DFT results

[r2SCAN+rVV10] orthorhombic Ag1 Al1 Se1 Te1 [No. 24]: rigidity modulus = 16.0 GPa, E = 43.6 GPa, Poisson ratio (ν) = 0.36, calculated density = 5.22 g cm⁻³, K = 53.2 GPa, universal elastic anisotropy index = 0.71
[r2SCAN] monoclinic O9 P2 Sr2 Ti1 [No. 9]: rigidity modulus = 56.7 GPa, E = 144 GPa, Poisson ratio (ν) = 0.27, calculated density = 4.18 g cm⁻³, K = 104 GPa, universal elastic anisotropy index = 0.67
[r2SCAN] orthorhombic Eu3 Ga5 [No. 63]: rigidity modulus = 36.7 GPa, E = 89 GPa
[r2SCAN+rVV10] triclinic C8H20N14Ni [No. 2]: rigidity modulus = 10.1 GPa, E = 26.2 GPa, Poisson ratio (ν) = 0.30, calculated density = 1.80 g cm⁻³, K = 18.0 GPa, universal elastic anisotropy index = 4.1
[r2SCAN] Ag2MgGeS4 [I-42m]: rigidity modulus = 17 GPa, E = 47 GPa
[r2SCAN+rVV10] monoclinic LiVP2O7 (lithium vanadium pyrophosphate) [No. 4]: rigidity modulus = 50 GPa, E = 120 GPa
[r2SCAN] orthorhombic La1 Sc2 Y7 [No. 71]: rigidity modulus = 24.5 GPa, E = 60.4 GPa, Poisson ratio (ν) = 0.23, calculated density = 4.38 g cm⁻³, K = 37.6 GPa, universal elastic anisotropy index = 0.22
[r2SCAN] BaCuSF [P4/nmm]: rigidity modulus = 30.6 GPa, E = 79.6 GPa, Poisson ratio (ν) = 0.30, calculated density = 5.51 g cm⁻³, K = 66.9 GPa, universal elastic anisotropy index = 0.42